{"formula": "2H-copper scandium oxide", "sg": "P6_3/mmc", "xc": "PBEsol", "cell volume V [Å³]": 100.9, "number of formula units Z": 2}
{"formula": "Sc6AlGaO", "sg": "P4/nmm", "xc": "SevenNet-0 (machine-learned potential)", "cell volume V (18 atoms) [Å³]": 333.2}
{"formula": "NbPt", "sg": "R-3m", "xc": "r²SCAN", "cell volume V (hexagonal axes, Z = 3) [Å³]": 98.28}
{"formula": "N2SnSr", "sg": "P4/nmm", "xc": "PBE", "cell volume V (Z = 2) [Å³]": 137.2, "volume per atom [Å³]": 17.15}
{"formula": "B2 ErZn", "sg": "Pm-3m", "xc": "r²SCAN", "cell volume V [Å³]": 43.18, "number of atoms in the cell": 2}
{"formula": "As2B3N", "sg": "P3m1", "xc": "SevenNet-l3i5 (machine-learned potential)", "cell volume V [Å³]": 66.60, "number of atoms in the cell": 6}
{"formula": "GeO4Te", "sg": "Cmmm", "xc": "SevenNet-l3i5 (machine-learned potential)", "cell volume V (12 atoms) [Å³]": 144.7, "volume per atom [Å³]": 12.06}
{"formula": "Ir2NiSi6", "sg": "P-3m1", "xc": "LDA", "cell volume V [Å³]": 129.7, "number of formula units Z": 1}
{"formula": "PtRh3V2", "sg": "Cmmm", "xc": "MACE-MPA-0 (machine-learned potential)", "cell volume V [Å³]": 169.8, "number of formula units Z": 2}
{"formula": "Sr", "sg": "Fm-3m", "xc": "r²SCAN", "cell volume V (4 atoms) [Å³]": 226.9, "volume per atom [Å³]": 56.72}
{"formula": "MgPb5SSe5", "sg": "P2/m", "xc": "PET-OMat-S (machine-learned potential)", "cell volume V [Å³]": 336.3, "number of atoms in the cell": 12}
{"formula": "BBeZn", "sg": "F-43m", "xc": "r2SCAN+SOC", "cell volume V (12 atoms) [Å³]": 120.2}